Ni2 Ti1 W5 (space group P$\bar{4}$m2, #115) by HSE => conventional cell volume (8 atoms) 116.2 Å³